Calculated properties

Formula; Space group; Theory; Result
CuMg4Rh; I422; HSE06; unit-cell volume (12 atoms) 218.0 Å³
TiAuB; P-3m1; MACE-MPA-0 (machine-learned potential); "cell volume (Z = 2) 81.76 Å³; volume per atom 13.63 Å³"